With r²SCAN, we obtain for InSbO4 (P21/c) an isochoric heat capacity (50 K) of 15.0 J/(mol K), an isochoric heat capacity (100 K) of 44.4 J/(mol K), an isochoric heat capacity (200 K) of 87.0 J/(mol K), an isochoric heat capacity (298 K) of 111.0 J/(mol K), an isochoric heat capacity (600 K) of 137.4 J/(mol K) and an isochoric heat capacity (1000 K) of 145.2 J/(mol K).
With PBEsol+DMFT, we obtain for Mg2ZrNi4Ge (P4/mmm) an electronic heat capacity coefficient γ of 12.784 mJ/(mol K²).